First-principles data

Crystal; Space group; Theory; Result
Si(SeO3)2; P21; DFT (r2SCAN); "unit cell volume 230.9 Å³; number of formula units Z 2"
orthorhombic Zn2LiNaK2Se4; #21; WC; "unit cell volume 477.8 Å³; number of formula units Z 2; volume per atom 23.89 Å³"